PET-MAD, by thermodynamic integration run on rhombohedral ordered Hf₀.₅Ti₀.₅C (space group R-3m) finished: melting point by a universal potential = 3285 K, heat of fusion by a universal potential = 136.2 kJ/mol, change of volume on melting by a universal potential = 12.8 %
r2SCAN run on La2Ni4InGe3 (space group P-4m2) finished: energy above hull = 13 meV/atom, cohesive energy = 4.68 eV/atom, states at Fermi level = 0.68 per eV per atom, unenhanced Sommerfeld coefficient = 16.0 mJ/(mol K²), density = 7.87 g/cm³
r2SCAN run on monoclinic Nb₂V₄Au₃C₃ (space group C2/c) finished: energy above hull = 16 meV/atom, cohesive energy = 5.84 eV/atom, states at Fermi level = 0.71 per eV per atom, unenhanced Sommerfeld coefficient = 20.2 mJ/(mol K²), density = 10.63 g/cm³, formation energy with spin-orbit coupling = -0.464 eV/atom
r2SCAN+rVV10 run on amorphous In43Ga37Al13Zn7 oxide (remark: a learned potential made the glass) finished: vibrational entropy at 300 K = 2.43 k_B per atom, zero-point energy = 68.1 meV/atom
r2SCAN run on rhombohedral Ti₃PtC (space group R-3c) finished: energy above hull = 0.0 meV/atom, cohesive energy = 6.41 eV/atom, states at Fermi level = 0.30 per eV per atom, unenhanced Sommerfeld coefficient = 3.55 mJ/(mol K²), density = 8.22 g/cm³, formation energy with spin-orbit coupling = -0.939 eV/atom
r2SCAN+rVV10 run on orthorhombic Ba₂Au₅Sb₃ (space group Ibam) finished: energy above hull = 30 meV/atom, cohesive energy = 3.81 eV/atom, states at Fermi level = 0.34 per eV per atom, unenhanced Sommerfeld coefficient = 7.9 mJ/(mol K²), density = 10.56 g/cm³, formation energy with spin-orbit coupling = -0.620 eV/atom
r2SCAN+rVV10 run on La4Sb3N2 (space group C2/m) finished: energy above hull = 88 meV/atom, cohesive energy = 5.22 eV/atom, states at Fermi level = 0.53 per eV per atom, unenhanced Sommerfeld coefficient = 11.34 mJ/(mol K²), density = 5.95 g/cm³, formation energy with spin-orbit coupling = -1.347 eV/atom
r2SCAN run on tetragonal LaIr₂SnGe (space group P4/nmm) finished: energy above hull = 51 meV/atom, cohesive energy = 5.81 eV/atom, states at Fermi level = 0.59 per eV per atom, unenhanced Sommerfeld coefficient = 7.00 mJ/(mol K²), density = 11.61 g/cm³, formation energy with spin-orbit coupling = -0.730 eV/atom
r2SCAN+rVV10 run on rhombohedral Sr₃Y₃MgS₈ (space group R-3m) finished: energy above hull = 54 meV/atom, cohesive energy = 5.33 eV/atom, states at Fermi level = 0.20 per eV per atom, unenhanced Sommerfeld coefficient = 7.2 mJ/(mol K²), density = 3.65 g/cm³
r2SCAN run on orthorhombic YScRh (space group Pnma) finished: energy above hull = 0.0 meV/atom, cohesive energy = 5.25 eV/atom, states at Fermi level = 0.74 per eV per atom, unenhanced Sommerfeld coefficient = 5.25 mJ/(mol K²), density = 5.92 g/cm³
PBEsol+DMFT run on HfNiCuIn (space group F-43m) finished: electronic heat capacity coefficient γ = 4.212 mJ/(mol K²)
r2SCAN run on monoclinic Sc₅PS₅ (space group C2/m) finished: energy above hull = 0.0 meV/atom, cohesive energy = 5.62 eV/atom, states at Fermi level = 0.30 per eV per atom, unenhanced Sommerfeld coefficient = 7.8 mJ/(mol K²), density = 3.25 g/cm³